- Ti3PbN [Pm-3m]: DFT (r2SCAN) shear modulus of elasticity 72 GPa, modulus of elasticity 183 GPa
- Ba2CN2Br2 [C2/m], -1.5% biaxial strain in the (001) plane: r²SCAN+D4 (remark: without LO-TO splitting) highest optical phonon frequency at Γ 2009 cm⁻¹
- GaAl3Sb4 [Cm]: PET-OMAD-S (machine-learned potential) (remark: without LO-TO splitting) highest optical phonon frequency at Γ 324 cm⁻¹
- Cu2 Sr1 Zn2 [C2/c]: DFT (r2SCAN) unscreened free-carrier plasma energy ħω_p 4.53 eV, lowest principal unscreened plasma frequency 4.16 eV, first (lowest) plasmon energy 10.80 eV, plasmonic figure of merit −ε′/ε″ at 633 nm 1.2, solar absorptance αs (opaque) 27 %, visible light transmission (VLT) through a 10 nm film 36 %
- Al1 Ge2 O12 Sn2 Ta1 [Cmm2]: DFT (r2SCAN) magnetization M 0.0 μB per atom
- B3 C1 Nb3 [Cmcm], (131)-oriented surface: r²SCAN+rVV10 E_surf 2.6 J/m2
- NbVS3Te [P3m1]: rVV10 lowest q = 0 optical phonon frequency ν_opt (minus sign if imaginary) 22.92 cm⁻¹
- Nb1 O6 Sr2 Ti1 [I4/m]: MACE-MPA-0 (machine-learned potential) atomic volume 13 Å³ per atom
- PrAu2Al2 [P4/nmm]: DFT (r2SCAN) unscreened plasma frequency 5.16 eV, rms Fermi velocity ⟨v_F²⟩^(1/2) 6.61 ×10⁵ m/s, electrical resistivity times electron MFP 13.0 ×10⁻¹⁶ Ω m², minimum unscreened plasma frequency 4.10 eV, ħω_p (max) 5.61 eV, figure of merit ρλ along the optimal transport axis 11.1 ×10⁻¹⁶ Ω m²
- Na2Y(CO3)2(OH) [C2/c]: r²SCAN+rVV10 E above hull 6 meV atom⁻¹, cohesion energy 5.59 eV atom⁻¹, D_calc 3.09 g/cm^3
- In2 Mg1 Te4 [I-4], temperature: 300 K: r²SCAN+rVV10 cubic-to-harmonic force ratio in percent at classical thermal displacements 20, four-phonon scattering as a percentage of all scattering of heat-carrying phonons 11, Wigner coherence term as a percentage of total κL 1
- In3 Ru1 [P42/mnm]: optB88-vdW atomic volume 23 Å³ per atom
- Au1 In3 Ni1 [P3m1]: r²SCAN+rVV10 atomic volume 20 Å³ per atom
- NiGe2 [Cmce]: DFT (r2SCAN) ⟨q_Bader⟩(Ni) -0.25 e, ⟨q_Bader⟩(Ge) 0.13 e
- C1 Cu1 N1 Se1 [R3m]: evGW0@r²SCAN calculated smallest valence-to-conduction band gap at the same k-point 3.200 eV
- Sb1 Ti5 [Cmmm]: DFT (r2SCAN) elastic tensor component C44 72.7 GPa, elastic tensor component C55 106 GPa, elastic tensor component C66 58.3 GPa
- Br1 Cd1 Cl3 K2 [Immm]: hybrid DFT (HSE06) calculated band-gap energy 4.2 eV
- Ca4 Ge1 N4 [P-1], (-113)-oriented surface, CaN-terminated, with Ca3GeN3 beneath, from the bulk band edges: DFT (r2SCAN) surface electron affinity (EA) 1.5 eV
- ordered Mg0.25Hg0.75O [P-43m]: GAM lowest q = 0 optical phonon frequency ν_opt (minus sign if imaginary) 45.56 cm⁻¹
- Zr6PtZn5 [Immm]: DFT (r2SCAN) d ln μ/d ln V of the magnetic moment μ 21.7, bulk modulus under hydrostatic loading 121 GPa
- Cu1 Mg2 Zr1 [P4mm]: DFT (r2SCAN) electric field gradient Vzz at Zr 1.25 ×10²¹ V/m², asymmetry parameter of the electric field gradient at Zr 0.00, magnitude of the Zr quadrupole coupling constant 5.33 MHz, highest nuclear quadrupole resonance frequency of zirconium 1.60 MHz, electric field gradient Vzz at Cu -0.52 ×10²¹ V/m², asymmetry parameter of the electric field gradient at Cu 0.00
- Br2 I2 In1 K1 Rb2 [P2/m]: hybrid DFT (HSE06) average nearest-neighbor distance around Br (CN = 6) 3.540 angstrom, average nearest-neighbor distance around I (CN = 6) 3.540 angstrom
- Bi1 In1 Pt5 [P4/mmm]: DFT (r2SCAN) elastic tensor component C11 218 GPa, elastic tensor component C12 149 GPa, elastic tensor component C13 146 GPa, elastic tensor component C33 212 GPa, elastic tensor component C44 46.3 GPa, elastic tensor component C66 84.9 GPa
- Ni1 Rh1 Y3 [P21/m], (010)-oriented surface, 7.9 Å thick layer: DFT (r2SCAN) mean nearest-neighbour (NN) spacing 2.646 angstrom, slab thickness d between the centres of the outermost atoms 6.928 angstrom, smallest interatomic separation 2.271 angstrom
- Ba2 Bi1 O6 Zn1 [Fm-3m]: DFT (r2SCAN) atomic volume 14 Å³ per atom
- Ag5BiS5 [C2/m]: DFT (r2SCAN) average imaginary part of the interband relative permittivity (800–2500 nm) 11
- C10H10Br4Cl2N2O2U [P-1]: r²SCAN+rVV10 E above hull 193 meV atom⁻¹, cohesion energy 4.73 eV atom⁻¹, D_calc 2.91 g/cm^3, E_form (SOC) -0.528 eV atom⁻¹
- Co2 Hf1 Si2 [I4/mmm]: DFT (LDA) density of states N(E) averaged over approximately EF ± 0.2 eV 0.484 states/eV per atom
- CdHgVO4 [Cm]: PBEsol+DMFT largest long-lived d-shell local moment in the paramagnetic state 1.019 Bohr magnetons, maximum instantaneous local moment of a d shell 1.583 Bohr magnetons
- Gd2 Ge1 O5 [Pnma]: DFT (r2SCAN) B0 146 GPa
- Cl9 Cu2 Rb3 Sr1 [P-3m1]: r²SCAN+rVV10 separation of the two highest valence bands in the VBM spin channel 0.15 eV
- Al1 Ga2 Ta2 [C2/c]: DFT (r2SCAN) density of states at the Fermi level 0.41 per eV per atom